Formula; Symmetry; Functional; Result
In4GaSn; C2/m; r²SCAN; "states at the Fermi level per eV per atom of its element (In 5s) 0.11; states at the Fermi level per eV per atom of its element (In 5p) 0.31; states at the Fermi level per eV per atom of its element (Ga 4s) 0.074; states at the Fermi level per eV per atom of its element (Ga 4p) 0.27; states at the Fermi level per eV per atom of its element (Sn 5s) 0.080; states at the Fermi level per eV per atom of its element (Sn 5p) 0.40"
HfZn8; I4/mmm; r²SCAN; "states at the Fermi level per eV per atom of its element (Hf 5d) 0.82; states at the Fermi level per eV per atom of its element (Zn 3d) 0.009"
MoCrIr2; P4/mmm; r²SCAN; "states at the Fermi level per eV per atom of its element (Mo 4d) 0.74; states at the Fermi level per eV per atom of its element (Cr 3d) 0.69; states at the Fermi level per eV per atom of its element (Ir 5d) 0.51"
La10Si8N3; P-62m; r²SCAN; "states at the Fermi level per eV per atom of its element (La 5d) 0.33; states at the Fermi level per eV per atom of its element (La 4f) 0.060; states at the Fermi level per eV per atom of its element (Si 3p) 0.18; states at the Fermi level per eV per atom of its element (N 2p) 0.050"
HgSbAs; R3m; r2SCAN+rVV10; "states at the Fermi level per eV per atom of its element (Hg 5d) 0.002; states at the Fermi level per eV per atom of its element (Sb 5s) 0.025; states at the Fermi level per eV per atom of its element (Sb 5p) 0.18; states at the Fermi level per eV per atom of its element (As 4s) 0.022; states at the Fermi level per eV per atom of its element (As 4p) 0.20"
NbSiSb; P4/nmm; r²SCAN; "states at the Fermi level per eV per atom of its element (Nb 4d) 0.35; states at the Fermi level per eV per atom of its element (Si 3p) 0.035; states at the Fermi level per eV per atom of its element (Sb 5s) 0.005; states at the Fermi level per eV per atom of its element (Sb 5p) 0.061"
ScWB3; Cmcm; r²SCAN; "states at the Fermi level per eV per atom of its element (Sc 3d) 0.22; states at the Fermi level per eV per atom of its element (W 5d) 0.36; states at the Fermi level per eV per atom of its element (B 2p) 0.065"
HfTa5C5; C2/m; r²SCAN; "states at the Fermi level per eV per atom of its element (Hf 5d) 0.17; states at the Fermi level per eV per atom of its element (Ta 5d) 0.45; states at the Fermi level per eV per atom of its element (C 2p) 0.11"